First-principles data

Within the learned potential PET-OMATPES, at its own relaxed structure and not DFT's, GaFe4K3O8 (P1) is found to have a MLIP-relaxed volume of 15.48 A^3/atom, a MLIP formation energy (MLIP-relaxed structures) of -1.590 eV/atom and a formation energy with respect to competing phases, with relaxations and energies from the same ML interatomic potential of 115 meV/atom. Within optB86b-vdW, NbON (Pca21) is found to have a formation energy per atom of -1.90 eV/atom.